Cs3Sb2I6Cl3 (C2/c) was studied in HSEsol, where its formation energy equals -1.15 eV per atom.
Within r2SCAN, AlB2-type tantalum diboride (P6/mmm) (sheared by +5.4% between the [1-100] and [0001] axes) is found to have a density of states within about 0.2 eV of the Fermi level of 0.310 states/eV per atom, a mean Fermi velocity of 9.062 10⁵ m/s, a Drude plasma energy (mean over directions) of 9.113 eV, a resistivity times mean free path, ρλ (mean over directions) of 5.989 10⁻¹⁶ Ω m², an energy relative to the unstrained cell of 18.70 meV/atom and a shear stress of 12.21 GPa.
CuAu-ordered GaAlN2 (P-4m2) was studied in PET-OMat-S (machine-learned potential), where its volume equals 11.2 Å³ per atom.
RbNaMg2F6 (Cmcm) was studied in r2SCAN, where its theoretical band gap equals 7.63 eV.
Within PBEsol+D3(BJ), zinc-blende cadmium selenide (F-43m) (ε_biax = +2.4% in the (111) plane) is found to have a hole mass (harmonic mean over directions) of 0.227 m_e. Measurements on unstrained CdSe (P63mc) find a hole mass of 0.6 m_e.
Sn3S2Se4 (R3) (under 2 GPa pressure) was studied in PBE+D3(BJ) (remark: doubtful), where its static dielectric constant equals 21.7.
ordered GeSe0.5Te0.5 (R-3m) was studied in PBEsol (remark: doubtful: the gap is so narrow that the bands may be crossed or inverted), where its theoretical smallest direct gap equals 0.092 eV.
Within r2SCAN, wurtzite magnesium sulfide is found to have an electronic permittivity of 3.76, a lowest optical vibration at Γ of 92 cm⁻¹ and a highest vibration at Γ, with the longitudinal shift of 435 cm⁻¹. Experimentally, MgS (rock-salt, Fm-3m) has an electronic permittivity of 5.11.